DFT results

Within r2SCAN meta-GGA, Nb3Ir2Pd in P4/mmm is found to have an interband part of Im ε(ω) at a photon energy of 3 eV of 21 and an interband part of Im ε(ω) at a photon energy of 5 eV of 15. Within r2SCANh, of the electrons alone, at long wavelengths, BaSrZr2SeS5 in Pmc2_1 is found to have a birefringence magnitude of 0.081 and a refractive index n of 2.774. Within r2SCAN+U, MnTi(PO4)2 in P2_1/m is found to have a gravimetric heat capacity at constant volume (298 K) of 0.666 J/g·K. Mn24Al5 in I-43m was studied in r2SCAN meta-GGA, where its atomic volume equals 14 Å^3/atom. CuTaNbTe4 (copper tantalum niobium telluride) in Pm was studied in r2SCAN meta-GGA, where its reflectance at a wavelength of 450 nm equals 38 %, its reflectance at a wavelength of 550 nm equals 35 %, its reflectance at a wavelength of 633 nm equals 34 % and its reflectance at a wavelength of 650 nm equals 33 %. Within HSE06 hybrid DFT, cubic BaTiO3 is found to have a theoretical band gap of 3.2 eV. As measured, it has a band gap of 3.41 eV (thermal gap from high-temperature equilibrium conductivity (above 600 C), conductivity minimum vs PO2). Within r2SCAN meta-GGA, Ca and Zn on each other's sites in CaZnSi3O8 in P-1 (charge: 0) is found to have an energy cost of swapping two nearby atoms of 1.69 eV. Within HSE06 hybrid DFT, KAlMo2O8 (potassium aluminum molybdenum oxide) in P-3m1 is found to have a theoretical band gap of 5.4 eV.